DFT results

PBEsol predicts that RuPdSi2 [No. 123] has a lowest optical phonon frequency at Γ (imaginary shown as negative) of 68.70 1/cm, an e-ph resistivity at 300 K (I ∥ ab) of 25.23 μΩ cm, a phonon-induced electrical resistivity in the c direction at 300 K of 28.23 μΩ cm, an electron-phonon interaction constant lambda of 0.802 and an electronic mean free path ℓ at 300 K of 4.991 nm.

HSE06 predicts that NbPt2 [Immm] has a theoretical band gap of 0.00 eV.

r2SCAN predicts that Cs3W2Si2N8 [No. 25] has a mass per unit volume of 5.38 g/cm3, an energy relative to competing phases of 196 meV per atom and a cohesive energy of the solid of 5.05 eV atom⁻¹.

MVS predicts that the (101) surface of Y3Rh2Ag [P4/mmm] (9.7 Å film) has a WF of 3.23 eV.

r²SCAN+rVV10 with HSE06 band edges predicts that Sb substituting for Te in sulvanite-type copper vanadium telluride has an unpaired electron count at charge 0 of 1 and an unpaired electron count at charge -1 of 0.00.

r2SCAN gives Zn2OSe [I-42d] a refractive index n⊥ for polarisation normal to c of 2.445 and a refractive index for light polarized along the c axis of 2.495.

HSE03 predicts that Ir4Pt5 (100) [No. 139] (16.5 Å thick) has a mean density of states in a window of roughly ±0.2 eV centred on EF of 1.128 states/eV per atom.

HSE06 + spin-orbit coupling gives electrons in the conduction band of GeSeS [No. 25] a thermoelectric power at 600 K and a carrier density of 1e+18 cm⁻³ of -476 μV K⁻¹, a thermoelectric power at 600 K and a carrier density of 1e+19 cm⁻³ of -286 μV K⁻¹, a thermoelectric power at 600 K and a carrier density of 1e+20 cm⁻³ of -143 μV K⁻¹ and a thermoelectric power at 600 K and a carrier density of 1e+21 cm⁻³ of -60 μV K⁻¹.

r2SCAN gives the (01-13) surface of Li3AcAs2 [P-3m1] a specific surface energy of 0.68 J m⁻².

PET-OMAD-S (machine-learned potential) gives ZrW2AlC2 [No. 194] (remark: without LO-TO splitting) a highest optical phonon frequency at Γ of 654 1/cm.

r2SCAN gives Fe6RhIr [No. 123] (remark: metallic, and in good metals electrons carry most of the heat) a K/μ of 2.33, a longitudinal sound velocity of 5.68 km s⁻¹, a transverse elastic wave velocity vt of 2.97 km s⁻¹, a Debye velocity of 3.32 km s⁻¹, a TD of 425 K and a κ_min of 1.2 W/(m·K).

r2SCAN gives the (01-12) surface of Y8SiAs4S3 [R-3m] (ending in Y4SiAs2S over Y4As2S2 and, on the other side, ending in Y4As2S2 over Y4SiAs2S) a mean surface energy γ of 0.73 J m⁻² and a mean tensile surface stress τ (in-plane average) of 1.4 N/m.

r²SCAN+rVV10 gives Al3AsSe3 [Cm] (at 300 K) a κL along a of 8.8 W/(m·K), a LTC along the b-axis of 17 W/(m·K) and a lattice part of the thermal conductivity along c of 8.3 W/(m·K).

r2SCAN predicts that Y2Zr2N3 [C2/m] has a r2SCAN Fermi-surface spread of the superconducting gap Δk, including any spin-orbit correction of 177 %, a clean-limit λL (r2SCAN, SOC-corrected where applicable) of 85 nm, an intrinsic coherence length ξ0 (r²SCAN, SOC-corrected where applicable) of 897 nm, a λ⟨ω²⟩ (r2SCAN, with any SOC correction) of 503 meV² and a logarithmically averaged phonon energy ħω_log of 29.1 meV.

r²SCAN with HSE06 band edges predicts that Zr substituting for Tb in Tb3WO6(BO3) [No. 173] (remark: further charges may be stable) has a ZPL for capture of a valence-band hole (initial charge state 0) of 3.95 eV, a relaxation energy for hole capture in charge state 0 of 0.93 eV, an average phonon energy for hole capture in charge state 0 of 76 meV, a S (Huang–Rhys, lower bound) for h⁺ capture at q = 0 of 12.3, a classical hole capture barrier from the configuration coordinate diagram (initial charge 0) of 2.43 eV and an Eem (radiative h⁺ capture, initial charge 0) of 3.01 eV.

r2SCAN gives Hg4Ni4OF13 [F-43m] a smallest principal value of ħω_p of 1.88 eV, an Ep,mid/Ep,max of the three principal plasma energies of 1, a flat-surface solar absorptance of 86 %, a daylight transmittance at a film thickness of 200 nm of 23 %, a plasmonic quality factor −ε1/ε2 at 555 nm of 0.00 and a 555 nm reflectivity of 8 %.